crystal  symmetry  system  theory  remark  result
rhombohedral KCd4As3  R-3m  n-type carriers  r²SCAN + SOC  The undoped crystal's own electrons and holes change the coefficient by 10 μV/K or more up to 10¹⁹ per cm³ at 300 K, up to 10¹⁹ at 600 K and up to 10¹⁹ at 900 K, and the second set's often at heavier doping and lower temperature too. Those values hang on the gap, and on giving electrons and holes the same relaxation time. r2SCAN usually makes a gap too narrow  maximum power factor divided by relaxation time at 600 K with a Seebeck coefficient magnitude of at least 100 μV/K 5.4 ×10¹⁰ W/(m K² s)
MgZnTiSnO6  R3  -  r²SCAN+D3(BJ)  -  ΔEf -2.50 eV/atom
rhombohedral CmH2At  R-3m  -  r²SCAN+rVV10 shifted to the HSE06 gap  -  computed energy difference ΔE (absorption onset minus band gap) 0.59 eV; direct optical absorption onset E_onset at 10 μm⁻¹ 3.40 eV; α at 589 nm (direct transitions only) 0.00 per μm; η_max of an ideal 0.5 μm thick solar cell (direct transitions only) 3.9 %
YNi2B2C  I4/mmm  -  r²SCAN  -  Tc (μ* = 0.10) 11 K; Tc (μ* = 0.16) 6.3 K
hexagonal Y10CoZn3  P63/mmc  -  r²SCAN  -  cell volume per atom 26.5 A^3/atom
monoclinic Ca2FeSi2  C2/m  -  r²SCAN  -  Vzz(Fe) 1.51 ×10²¹ V/m²; asymmetry parameter of the electric field gradient at Fe 0.71
monoclinic YCBr  C2/m  spin-orbit: if heavy  r²SCAN with the coupling to phonons  -  r2SCAN electronic specific heat coefficient γ, including any spin-orbit correction 2.97 mJ/(mol K²)
orthorhombic LaYO3(100) covered by orthorhombic PdSe2(001)  -  -  r²SCAN+rVV10  -  W_sep 0.51 J m⁻²; closest atomic contact across the interface 2.22 angstrom; interface dipole Δ 0.57 eV